crystal; functional; remark; result
I-42d ZnSnAs2(110) on P-4m2 InGaAs2(112) [zincblende (110)], fit 2; r2SCAN+rVV10; -; "work of separation W_sep 1.53 J m-2; shortest interatomic distance across the interface 2.44 Å; interface dipole barrier 0.07 eV"
tetragonal Bi2O2Te(103) on top of cubic InP(110); r2SCAN+rVV10; -; "ideal work of separation 0.683 J m-2; shortest interatomic distance across the interface 2.22 Å"
F-43m SiGe(110) on P21/c Sr2B2O5(001); r2SCAN+rVV10; -; "ideal work of separation 1.16 J m-2; shortest interatomic distance across the interface 1.84 Å; potential step due to the interface dipole 4.19 eV"
Cd(0001)/CaF2(111) (fluorite structure); r2SCAN+rVV10; this method failed a lab check: a work of adhesion's change between two substrates; "ideal work of separation 0.340 J m-2; W_adh (upper limit 2 × metal surface energy) 0.339 J m-2; θc 105 degrees"